Q: What does SevenNet-0 (machine-learned potential) give for ZnGeN2 (space group #14)?
A: The volume of the conventional unit cell is 196.9 Å³ and the number of formula units Z is 4.